Simulation summary

At the DFT (PBEsol) level, MgCuZn₂Se₄ in I-42m shows a volume of the unit cell (Z = 2) of 361.7 Å³ and a volume per atom of 22.61 Å³.
At the r2SCANh level, Al₂Cr₃O₁₂ in R-3 shows a volume of the unit cell (hexagonal axes, 102 atoms) of 1412 Å³.
At the DFT (PBEsol) level, Mn₂Co₃Ge in P-3m1 shows a volume of the unit cell (Z = 1) of 67.41 Å³.
According to DFT (r2SCAN), GaHfO₃ in P-31m has a volume of the unit cell (Z = 2) of 150.5 Å³.
At the DFT (PBEsol) level, SrCa₃Ag₆Ga₂ in R3m shows a volume of the unit cell (hexagonal axes) of 763.6 Å³ and a number of formula units Z of 3.
At the DFT (PBEsol) level, HfVO₄ in R-3m shows a volume of the unit cell (hexagonal axes, 18 atoms) of 173.4 Å³.
According to DFT-LDA, Ta₂C in P-31m has a volume of the unit cell (Z = 3) of 120.8 Å³.
At the DFT (r2SCAN) level, Ra3SrCa2Se3Te3 in Cm shows a volume of the unit cell of 888.3 Å³ and a number of atoms in the cell of 24.
At the DFT (r2SCAN) level, CaMoO₄ in I4₁/amd shows a volume of the unit cell of 359.5 Å³ and a number of atoms in the cell of 24.
According to DFT (PBEsol), Ge₃Si in P6₃mc has a volume of the unit cell (8 atoms) of 177.2 Å³.
At the MACE-MPA-0 (machine-learned potential) level, PtRu₈ in I4/mmm shows a volume of the unit cell (18 atoms) of 255.2 Å³.
At the DFT (r2SCAN) level, Zr₂Au₃ in P4/nmm shows a volume of the unit cell (10 atoms) of 192.2 Å³.
At the Stillinger-Weber (force field) level, HgSe in R3m shows a volume of the unit cell (hexagonal axes, 18 atoms) of 506.7 Å³ and a volume per atom of 28.15 Å³.
According to OFR2, Zr4TiIn in P4/mmm has a volume of the unit cell of 129.0 Å³ and a number of formula units Z of 1.
At the DFT (PBEsol) level, Mg₂Cd₄S₄TeSe in Cm shows a volume of the unit cell (24 atoms) of 626.6 Å³.
At the PBE+D3(BJ) level, delta-GaSe shows a volume of the unit cell of 392.1 Å³ and a number of formula units Z of 8.